DFT results

KAgTa2Si4O14 (Cmm2)
functional: DFT (r2SCAN)
unit cell volume (Z = 4): 1218 Å³

chalcopyrite CdSiAs2 (I-42d)
functional: hybrid DFT (HSE06)
unit cell volume (16 atoms): 383.5 Å³

Sc4Al2As5Se (P1, triclinic)
functional: DFT (PBEsol)
unit cell volume (Z = 1): 233.6 Å³
volume per atom: 19.47 Å³

GaCoF6 (R-3)
functional: DFT (r2SCAN)
unit cell volume (hexagonal axes, 24 atoms): 277.5 Å³

BaAu2 (P6/mmm, hexagonal)
functional: DFT (PBE)
unit cell volume (Z = 1): 87.27 Å³

WPO5 (P4/nmm, tetragonal)
functional: DFT (PBEsol)
unit cell volume (Z = 2): 160.6 Å³
volume per atom: 11.47 Å³

PbVO3 (P21/m)
functional: DFT (r2SCAN)
unit cell volume: 148.4 Å³
number of formula units Z: 2

diamond-cubic Ge (Fd-3m)
functional: DFT (r2SCAN)
unit cell volume (8 atoms): 182.6 Å³